Simulation summary

Q: What does DFT-HSE06 give for monoclinic Ba₃CaSb₂O₉ (1 0 0) [C2/c, no. 15] (2 O termination above O, from the bulk band edges)?
A: The surface EA is 1.95 eV.

Q: What does DFT-r2SCAN give for rhombohedral BaMgCu₂ [R3̄m, no. 166]?
A: The V/N is 24.8 Å^3/atom.

Q: What does DFT-r2SCAN give for tetragonal La₃WN₅ [I4/mcm, no. 140]?
A: The energy above hull (E_hull) is 26 meV atom⁻¹, the cohesive energy is 6.29 eV/atom, the mass density is 7.82 g/cm^3 and the energy of formation including the spin-orbit interaction is -1.432 eV/atom.

Task: estimate the r²SCAN with spin–orbit coupling result for W2MnFe3 [P63/mmc].
Answer: m_orb(Mn) for M ∥ c 0.030 μB, m_orb(Fe) for M ∥ c 0.057 μB and orbital contribution to the Fe magnetic moment with spins oriented along the a axis 0.089 μB

Q: What does HSE06+D3 give for orthorhombic elemental fluorine [Fmmm, no. 69] (P = 1 GPa)?
A: The lowest ω_opt(Γ) (< 0 if imaginary) is -56.42 1/cm.

Q: What does r²SCAN with spin–orbit coupling give for p-type conduction in hexagonal InMo₃Te₃ [P6₃/m, no. 176] (remark: The undoped crystal's own electrons and holes change the coefficient by 10 μV/K or more up to 10²⁰ per cm³ at 300 K, up to 10²⁰ at 600 K and up to 10²⁰ at 900 K, and the second set's often at heavier doping and lower temperature too. Those values, of which some even have their sign reversed, hang on the overlap, and on giving electrons and holes the same relaxation time. r2SCAN can close a real gap)?
A: The thermopower S with 1e+18 carriers/cm³ at 600 K is 2 μV/K, the thermopower S with 1e+19 carriers/cm³ at 600 K is 2 μV/K, the thermopower S with 1e+20 carriers/cm³ at 600 K is -1 μV/K and the thermopower S with 1e+21 carriers/cm³ at 600 K is -20 μV/K.

Task: estimate the DFT-r2SCAN result for rhombohedral Nb₂Be₁₇ (101̄1) [R3̄m, no. 166] (a half layer of Be termination above Be and 4 Be and, on the other side, a half layer of Be termination above 2 Be).
Answer: mean surface excess energy per unit area 2.70 J m-2 and mean surface stress (fxx + fyy)/2 (tension positive) 1.8 N/m

Q: What does DFT-r2SCAN give for hexagonal YRh₂Ir₃ [P6/mmm, no. 191]?
A: The mean Bader basin volume V_Bader of Y is 14.5 Å^3, the mean Bader basin volume V_Bader of Rh is 15.7 Å^3 and the mean Bader basin volume V_Bader of Ir is 18.6 Å^3.

Task: estimate the DFT-r2SCAN result for orthorhombic Ge₇SiO₁₆ [Fmmm, no. 69].
Answer: net magnetization 0.00 μ_B/atom

Q: What does WC give for rhombohedral strontium fluorotitanate [R3̄m, no. 166] (biaxial ε∥ = -0.75%, (0001) plane)?
A: The computed VBM–CBM gap is 4.38 eV.

Q: What does DFT-r2SCAN give for orthorhombic La₂Pd₈As [Amm2, no. 38]?
A: The reflectivity at 450 nm is 54 %, the reflectivity at 550 nm is 58 %, the reflectivity at 633 nm is 59 % and the reflectivity at 650 nm is 59 %.

Task: estimate the DFT-PBEsol result for Hf2Ta3Rh [R-3m].
Answer: heat of formation -0.28 eV/atom

Task: estimate the DFT-r2SCAN result for rhombohedral YScSe₂ [R3m, no. 160].
Answer: width of the energy range where the principal components of Re ε differ in sign 0.00 eV and average interband contribution to Im(ε) in the 800–2500 nm range 39

Task: estimate the r²SCAN+rVV10 result for monoclinic C₆H₁₆Cl₄CoN₂ [C2/c, no. 15].
Answer: absolute value of eQV_zz/h at the cobalt nucleus 19.6 MHz and maximum cobalt nuclear quadrupole resonance (NQR) frequency 4.16 MHz

Q: What does r²SCAN shifted to the HSE06 gap give for orthorhombic TlTm₂CuS₄ [Cmcm, no. 63]?
A: The refractive index for 589 nm light polarised parallel to the a-axis is 2.76, the b-axis refractive index at 589 nm is 2.72 and the n (E ∥ c, λ = 589 nm) is 2.78.

Q: What does DFT-r2SCAN give for YZrPd2 [Amm2]?
A: The mean Bader basin volume V_Bader of Y is 15.0 Å^3, the mean Bader basin volume V_Bader of Zr is 16.1 Å^3 and the mean Bader basin volume V_Bader of Pd is 25.4 Å^3.